Calculated properties

Crystal  Symmetry  Method  Result
InAl₃Sb₂P₂  P3m1  PET-MAD-S 1.6 (machine-learned potential)  unit cell volume (8 atoms) 209.3 Å³
antimony(III) telluride  Pnma  optB88-vdW  unit-cell volume (Z = 4) 689.4 Å³
HgInF₅  Cmcm  DFT-LDA  unit cell volume (28 atoms) 388.0 Å³
wurtzite cadmium selenide  -  Stillinger-Weber (force field)  unit cell volume 110.7 Å³; number of formula units Z 2; volume per atom 27.68 Å³
C₁₄H₆Br₂O₂  P-1  PET-OMat-S+D3(BJ) (machine-learned potential)  cell volume (Z = 2) 557.6 Å³
HfCuGe  Pnma  DFT (PBEsol)  cell volume 185.2 Å³; number of formula units Z 4; volume per atom 15.43 Å³
K3NaZn12O14  Pm  r²SCAN+rVV10  volume of the unit cell 386.1 Å³; number of atoms in the cell 30; volume per atom 12.87 Å³
LiLuMgSe₃  R3m  r²SCAN+rVV10  cell volume V (hexagonal axes, 18 atoms) 418.5 Å³
Hf₂Zr₃CN₄  R-3m  r2SCAN meta-GGA  unit cell volume (hexagonal axes) 361.0 Å³; number of atoms in the cell 30
Gd2Bi4O9  P42/mcm  r2SCAN meta-GGA  unit cell volume (Z = 2) 507.0 Å³
SrCaLaBiO₆  P2₁  r²SCAN+rVV10  volume of the conventional unit cell (Z = 2) 294.8 Å³
Na₂IrNi  R3m  rVV10  cell volume (hexagonal axes) 229.8 Å³; number of formula units Z 3
Cs₈TlPb₈Br₂₃  Cm  r²SCAN+rVV10  unit cell volume (Z = 2) 3174 Å³; volume per atom 39.68 Å³
Li₂ZnSiSe₂Te₂  C2  PET-OMAD-S+D3(BJ) (machine-learned potential)  volume of the conventional unit cell (Z = 2) 377.7 Å³; volume per atom 23.60 Å³
K₂CaPaS₄  P2/m  r²SCAN+rVV10  conventional cell volume (8 atoms) 212.5 Å³; volume per atom 26.56 Å³
Ti₄CuZn  P4/mmm  vdW-DF3-opt2  unit cell volume (6 atoms) 92.44 Å³